## orthorhombic TiGeSi (F222, no. 22)
PBEsol results
cell volume V (Z = 8): 351.3 Å³

## VNbWC3 (I4mm)
r²SCAN results
cell volume V: 123.6 Å³
number of formula units Z: 2

## monoclinic IrB2 (C2/m, no. 12)
r2SCAN+rVV10 results
cell volume V: 169.4 Å³
number of formula units Z: 6
volume per atom: 9.410 Å³

## tetragonal Zn2Ti3Ge (P4/mmm, no. 123)
PET-OMat-S (machine-learned potential) results
cell volume V (Z = 1): 93.63 Å³

## tetragonal ordered CoGe0.5Si0.5 (P4/mmm, no. 123)
MACE-MPA-0 (machine-learned potential) results
cell volume V (4 atoms): 45.24 Å³

## orthorhombic Fe4O5 (Cmcm, no. 63)
r2SCANh results
cell volume V: 351.0 Å³
number of atoms in the cell: 36

## scrutinyite (PbO2)
r²SCAN results
cell volume V: 165.3 Å³
number of formula units Z: 4
volume per atom: 13.78 Å³

## trigonal Se (P3_121, no. 152)
PET-MAD-S 1.6+D3(BJ) (machine-learned potential) results
remark: doubtful: it relaxed to a cell whose proportions differ from the given one's by over 8%
cell volume V: 82.76 Å³
number of atoms in the cell: 3

## trigonal CoPaAs (P3m1, no. 156)
r²SCAN results
cell volume V (Z = 1): 53.04 Å³

## tetragonal AlCuBe2Te4 (I-42m, no. 121)
LDA results
cell volume V (Z = 2): 379.3 Å³

## stannite ZnCu2SiTe4
PBEsol results
cell volume V: 415.3 Å³
number of atoms in the cell: 16
volume per atom: 25.96 Å³

## tetragonal NbTiSi2As2 (P4mm, no. 99)
LDA results
cell volume V: 91.67 Å³
number of atoms in the cell: 6

## rhombohedral HgCs4P2 (R-3m, no. 166)
PET-OMAD-S (machine-learned potential) results
cell volume V (hexagonal axes, 21 atoms): 901.1 Å³

## RuAl2 (Fddd)
HISS results
cell volume V: 322.8 Å³
number of atoms in the cell: 24
volume per atom: 13.45 Å³

## HgZn3Se4 (P-4m2)
SCAN+rVV10 results
cell volume V: 190.8 Å³
number of formula units Z: 1

## tetragonal La2B12H (P4/mmm, no. 123)
r²SCAN results
cell volume V: 146.5 Å³
number of atoms in the cell: 15